1. Co5Zn [P-62m, #189]: r2SCAN magnetic moment per atom 1.4 μ_B/atom